Crystal, Symmetry, System, Theory, Remark, Result
Hf4Fe7Ge6, "Im-3m, no. 229", -, DFT-r2SCAN, -, Vzz at the Hf nucleus 31.9 ×10²¹ V/m²; quadrupole asymmetry parameter for hafnium 0.05; Hf NQCC (absolute value) 2600 MHz; highest-frequency Hf NQR line 557 MHz; Vzz at the Ge nucleus 5.42 ×10²¹ V/m²; quadrupole asymmetry parameter for germanium 0.16
elpasolite Cs2NaInF6, -, free holes, r²SCAN with spin–orbit coupling, "The holes are so heavy that they may hop rather than move in bands, which the calculation assumes", Seebeck coefficient α for a doping density of 1e+18/cm³ at 900 K 967 μV K⁻¹; Seebeck coefficient α for a doping density of 1e+19/cm³ at 900 K 769 μV K⁻¹; Seebeck coefficient α for a doping density of 1e+20/cm³ at 900 K 570 μV K⁻¹; Seebeck coefficient α for a doping density of 1e+21/cm³ at 900 K 373 μV K⁻¹
MnCo3Zn2, Cmmm, -, r²SCAN with spin–orbit coupling, -, net spin magnetization 1.22 T
NiCu, "R-3m, no. 166", "(0001) surface, top layer Cu, then Ni", DFT-r2SCAN, -, surface energy 1.60 J m-2